ScMg₂CBi (#123)
functional: r2SCAN meta-GGA
unit-cell volume (5 atoms): 91.45 Å³